With r2SCAN meta-GGA, we obtain for Al on Zn's site next to Li on Zn's site in zinc-blende ZnSe in F-43m a binding energy Eb (Al_{Zn}¹⁺ + Li_{Zn}¹⁻ -> (Al_{Zn}–Li_{Zn})⁰, positive means attraction) of 0.41 eV.